Computed values

Task: estimate the optB88-vdW result for VN in P6_3mc, no. 186.
Answer: volume of the unit cell (Z = 2) 43.26 Å³

Task: estimate the r2SCAN+rVV10 result for CsCl-type PbTe.
Answer: volume of the unit cell 61.81 Å³ and number of formula units Z 1

Task: estimate the r2SCAN result for LiYNiSi in F-43m, no. 216.
Answer: volume of the unit cell 239.2 Å³ and number of formula units Z 4

Task: estimate the r2SCAN result for Cu2CdSnSe3S in Cm, no. 8.
Answer: volume of the unit cell 378.2 Å³, number of atoms in the cell 16 and volume per atom 23.64 Å³

Task: estimate the MACE-MPA-0 (machine-learned potential) result for AuPdAgIn in Pmmm.
Answer: volume of the unit cell (4 atoms) 71.76 Å³ and volume per atom 17.94 Å³

Q: What does r2SCAN+D3(BJ) give for CeHCl2 in P6_3/mmc, no. 194 (remark: doubtful: the cell isn't fully relaxed)?
A: The volume of the unit cell is 175.1 Å³ and the number of formula units Z is 2.

Task: estimate the AM05 result for SnGeSi4 in Cm, no. 8.
Answer: volume of the unit cell (Z = 2) 274.0 Å³

Task: estimate the r2SCAN result for Na3LiCa4Tl4Sn4 in P-43m.
Answer: volume of the unit cell 435.7 Å³ and number of atoms in the cell 16

Q: What does PBEsol give for RbKAuBi in P21/m?
A: The volume of the unit cell is 288.9 Å³ and the number of formula units Z is 2.

Task: estimate the PBEsol+D3(BJ) result for NaAlS2 in P-3m1, no. 164.
Answer: volume of the unit cell (Z = 1) 69.20 Å³

Task: estimate the r2SCAN+rVV10 result for Li2MgSnSe4 in I-4.
Answer: volume of the unit cell (16 atoms) 406.4 Å³

Task: estimate the r2SCAN-L result for gamma′-Fe4N.
Answer: volume of the unit cell 54.95 Å³ and number of formula units Z 1

Q: What does SevenNet-0 (machine-learned potential) give for ZrSi5C6 in P3m1, no. 156?
A: The volume of the unit cell (Z = 1) is 136.6 Å³.

Q: What does r2SCAN give for AuAg2In in P-3m1, no. 164?
A: The volume of the unit cell (4 atoms) is 75.60 Å³ and the volume per atom is 18.90 Å³.

Task: estimate the r2SCAN result for C15 ScIr2 in Fd-3m.
Answer: volume of the unit cell 398.4 Å³, number of formula units Z 8 and volume per atom 16.60 Å³

Q: What does PBEsol give for Cr4Mn3Ru in Pmmm, no. 47?
A: The volume of the unit cell (Z = 1) is 89.68 Å³.